Calculated properties

formula  space group  theory  remark  result
Ag3In2GaSe6  C2  r2SCAN+rVV10  -  electron mass (along b) 0.078 m_e; electron mass (across that direction) 0.092 m_e
Si0.62Sr0.38O0.861N0.506 glass  -  r2SCAN+rVV10  a learned potential made the glass  density 3.578 g/cm³; Young's modulus 92.799 GPa; mean coordination of the cations 5.092; mean bond length 2.176 Å; formation energy -2.432 eV/atom